DFT results

According to the study of adsorption in HSE06+D4 (starting from r2SCAN's structures), an In1 Ni2 Ti2(101) slab [P4<sub>2</sub>/mnm, No. 136] has an E<sub>ads</sub>(O) from HSE06+D4 of -1.93 eV, an E<sub>ads</sub>(N) from HSE06+D4 of -2.16 eV and an E<sub>ads</sub>(N) − E<sub>ads</sub>(O) (HSE06+D4) of -0.23 eV.